At the r2SCAN meta-GGA level, Pd₃PtMg₂ (Cmmm) ((001) plane strained biaxially by +2.25%, remaining dimensions unchanged) shows an average nearest-neighbour interatomic distance of 2.749 Å, a shortest Pd–neighbor distance in the first coordination shell of 2.706 Å and a largest Pd–ligand distance in the first coordination shell of 2.944 Å.
At the HSE06 hybrid DFT level, B substituting for Si at the C54-TiSi₂(111)/Si(001) interface (1.12×10¹⁴ cm⁻²) (remark: another sort of site lies lower; a lone dopant may differ; an idealized interface; the same calculation in r2SCAN failed its lab check) shows an n-type SBH of 0.58 eV and a p-type Schottky barrier height of 0.57 eV.
At the r2SCAN meta-GGA level, Lu2S3 (R-3c) shows an effective mass of electrons in the (001) plane of 0.78 m0 and an electron effective mass m_e* along the c direction of 2.1 m0.
According to r2SCAN+rVV10, hexagonal Zr(101̄1) on tetragonal Nb₄O₅(201) has a work of separation (WoS) of 3.09 J/m^2, a shortest nearest-neighbor distance across the interface of 2.03 Å and a contact potential of 0.0902 eV.
According to HSE06+BSE, CdMgRb₂F₆ (Fm3̄m) (biaxial ε_∥ = +0.75%, (001) plane) has a binding energy E_bind of the lowest momentum-direct exciton of 1.661 eV, a lowest dipole-allowed exciton energy of 6.145 eV and a refractive index at 589 nm including excitonic effects of 1.555.
At the r2SCAN with HSE06 band edges level, Y on Cs's site in Cs3Y(PO4)2 (P21) (site 2a at 0.33 0.6 0.96, in the growth that favours it most) (remark: further charges may be stable) shows a defect formation energy at mid-gap of 1.46 eV.
At the r2SCAN meta-GGA level, AuCa₂N (R3m) shows an electron effective mass m* of 0.19 m0.
According to r2SCAN meta-GGA, Pt₇CrCa₂P₃ (I4̄m2) (remark: metallic, and in good metals electrons carry most of the heat) has a ratio of bulk to shear moduli (K/G) of 2.85, a longitudinal speed of sound of 4.47 km s⁻¹, a transverse sound velocity of 2.19 km s⁻¹, an average sound velocity of 2.45 km s⁻¹, a Θ_D of 286 K and a minimum phonon thermal conductivity of 0.75 W/m-K.